Calculated properties

| Crystal | Symmetry | System | Method | Remark | Result |
|---|---|---|---|---|---|
| Ca4ZrTiNb2O12 | P-1 | - | r2SCAN meta-GGA | - | mass per unit volume 4.62 g/cc; signed distance to the hull of all other phases (positive above) 35 meV/atom; cohesive energy of the solid 6.57 eV per atom; electronic density of states at the Fermi level N(EF) 0.20 per eV per atom |
| monoclinic Na2O3Ru | C2/c | - | r2SCAN meta-GGA | - | u_rms(O) along a at 298 K 0.074 Å; rms displacement u_rms of O along [010] at T = 298 K 0.074 Å; rms vibrational amplitude of oxygen in the c direction at 298 K 0.075 Å |
| orthorhombic NiPt6Zn5 | Immm | - | r2SCAN meta-GGA | - | Ni spin moment magnitude (with SOC) 0.90 Bohr magnetons |
| Zr2SSeTe2 | P3m1 | - | rVV10 | without LO-TO splitting | highest Γ-point phonon frequency 273 1/cm |
| tetragonal FePt6Zn | P4/mmm | - | r2SCAN meta-GGA | - | absorptive part ε2 of the interband dielectric function averaged from 800 to 2500 nm 45 |
| Sr3Ca2YTe6 | C2/m | - | r2SCAN+rVV10 | - | calculated band gap in the presence of spin-orbit coupling 0.00 eV |
| Hf3ZrN | Immm | - | r2SCAN meta-GGA | - | ΔEf -0.73 eV per atom |
| δ′-Ti2N | I41/amd | (100) surface | r2SCAN meta-GGA | - | workfunction 3.26 eV |
| trigonal Cs2F6InLi | P-3m1 | - | DFT (PBEsol) | without LO-TO splitting | highest Γ-point phonon frequency 504 1/cm |
| trigonal AlBP2 | P3m1 | under uniaxial strain of +1% in the [1-100] direction | DFT (PBEsol) | - | lowest zone-center optical phonon frequency (negative if imaginary) 119.1 1/cm; average lattice thermal conductivity at 300 K 51.92 W/(m·K); phonon thermal conductivity κph in the plane normal to c at 300 K 54.25 W/(m·K); lattice thermal conductivity in the c direction at 300 K 47.28 W/(m·K); average lattice thermal conductivity of the isotopically pure crystal at 300 K 52.63 W/(m·K) |
| Zr5Pt | Cmmm | - | r2SCAN meta-GGA | - | volume 21.3 Å³/atom |
| orthorhombic Ni2SnY2 | Immm | - | r2SCAN meta-GGA | - | incompressibility 97 GPa |
| TiWFe2Os2Al2 | I-42d | (110) surface, no spin | r2SCAN meta-GGA | - | workfunction 4.77 eV |
| tetragonal Be2Ni4Zn | I4mm | - | r2SCAN meta-GGA | - | largest atom-resolved magnetic moment 0.14 Bohr magnetons; spontaneous magnetization 0.03 T; magnitude of the spin polarisation of the Fermi-level density of states 19 % |
| tetragonal As2CaSn2Sr | P4mm | - | r2SCAN+rVV10 | - | unsigned quadrupole coupling constant (QCC) of Ca 3.07 MHz; highest-frequency Ca NQR line 0.657 MHz |
| monoclinic PbCH5SBr3 | Pm | - | r2SCAN shifted to the HSE06 gap + SOC | - | principal refractive index at 589 nm (axis inclined 21° to c) 2.31; refractive index at 589 nm for light polarized along b 2.48; refractive index at 589 nm for light polarized at 16° to a 2.48 |
| monoclinic OSn2Sr6 | P21/c | - | r2SCAN+rVV10 | - | elongation of the equilibrium crystal shape 1; flatness of the crystal's equilibrium form 1.03; fraction of the Wulff shape covered by the predominant {hkl} family 32 %; area-averaged γ of the equilibrium crystal shape (ECS) 0.61 J/m^2; E_f of a 5 nm nanoparticle -0.997 eV per atom; Wulff shape sphericity Ψ 0.909 |
| hexagonal ZrP | P63/mmc | (10-12) surface | r2SCAN meta-GGA | - | workfunction 3.18 eV |
| tetragonal Al7CuLa2 | P4mm | - | r2SCAN meta-GGA | - | intraband plasma frequency 2.82 eV; vF,rms 4.86 ×10⁵ m/s; λ × ρ0 32.3 ×10⁻¹⁶ Ω m²; smallest principal plasma frequency 2.52 eV; ωp,max 2.96 eV; resistivity × MFP along the best axis 30.4 ×10⁻¹⁶ Ω m² |
| monoclinic Fe5NiO8 | C2/m | - | r2SCAN+U | - | VB effective density of states at 300 K 6.8e+19 cm⁻³; valence-band separation Ev1 − Ev2 within the VBM spin channel 2.06 eV; absolute energy difference between the majority- and minority-spin VBMs 0.99 eV |
| rhombohedral Ba2BiNbO6 | R-3 | biaxially strained by +1% in the (0001) plane | DFT (PBEsol) | - | lowest zone-center optical phonon frequency (negative if imaginary) 47.13 1/cm; average electronic part of the relative permittivity 6.081; long-wavelength refractive index n∞ averaged over polarisation directions 2.466; birefringence (ne − no) -0.032 |
| MgV0.5Cr1.5O4 | Fd-3m | random alloy | r2SCAN+U | - | volume 10.5 Å³/atom |
| rhombohedral CrF6 | R-3 | - | r2SCAN + SOC | - | r²SCAN energy gap with spin-orbit interaction 2.10 eV |
| monoclinic Lu2O7Si2(010) surface | P21/c | 15.9 Å slab | vdW-DF2 | - | E_vac − E_CBM 3.25 eV |
| FeRu2Ir9 | P4/mmm | - | r2SCAN meta-GGA | - | Ru–Ir nearest-neighbor distance 2.68 Å; Fe–Ir nearest-neighbor distance 2.70 Å; distance between nearest iridium atoms 2.70 Å |
| In2NpBr6 | P21/c | - | r2SCAN+rVV10 | - | magnetic moment 0.33 μB/atom |
| monoclinic GdO12P4Tl | C2/c | - | r2SCAN meta-GGA | - | E_hull 0.0 meV/atom; cohesive energy of the solid 5.50 eV per atom; mass per unit volume 4.61 g/cc; formation energy with SOC -2.507 eV per atom |
| TlV3O8 | P21/m | - | HSE06, on r2SCAN+rVV10's cells | - | HSE06 band gap volume deformation potential 6.08 eV; pressure coefficient of the HSE06 band gap -158.6 meV per GPa |
| rhombohedral Ir2O12Sr7Yb | R32 | - | r2SCAN meta-GGA | - | magnetic moment 0.09 μB/atom |
| orthorhombic GePtW | Pnma | - | PET-OMat-S (machine-learned potential) | without LO-TO splitting | highest Γ-point phonon frequency 244 1/cm |
| LaTa2N4 | Cmcm | (130) surface | r2SCAN meta-GGA | - | surface energy per unit area 1.05 J/m^2 |
| rhombohedral AlInSb2 | R3m | - | SevenNet-0 (machine-learned potential) | without LO-TO splitting | highest Γ-point phonon frequency 269 1/cm |